{"formula": "tetragonal zircon VBiO₄", "sg": "I4₁/amd", "case": "(100) surface plane, top layer O, then BiVO₂, from the bulk band edges", "xc": "HSE06 hybrid DFT", "surface electron affinity χ [eV]": 4.4}
{"formula": "Sc₂Pd₂O₇", "sg": "Fd3̄m", "case": "calculated at 600 K", "xc": "r2SCAN meta-GGA", "lattice thermal conductivity κL [W m-1 K-1]": 6.0, "κ_lat without phonon-isotope scattering [W m-1 K-1]": 6.1, "lattice thermal conductivity of a polycrystal with 100 nm grains [W m-1 K-1]": 3.9, "lattice thermal diffusivity αL [mm²/s]": 1.7, "constant-volume volumetric heat capacity ρc_v [MJ/(m³ K)]": 3.53, "heat-capacity-weighted anharmonic phonon linewidth as a percentage of frequency": 4.7}